With r2SCAN with HSE06 band edges, we obtain for the V₃Si–Si(110) interface, with interfacial Zn (remark: this method failed its lab check) an electron barrier of 0.73 eV and a hole barrier of 0.39 eV.
Calculations on NaTl₂CeI₆ in R3 with r2SCAN+U yield a magnetisation of 0.026 T.
Calculations on FeZn₅ in Cm with r²SCAN yield a states at the Fermi level per eV per atom of its element (Fe 3d) of 1.10 and a states at the Fermi level per eV per atom of its element (Zn 3d) of 0.008.
Calculations on Sr₂CrN₃ in Cmcm with r²SCAN yield a log moment slope with log volume of 3.10 and a hydrostatic bulk modulus of 98.0 GPa.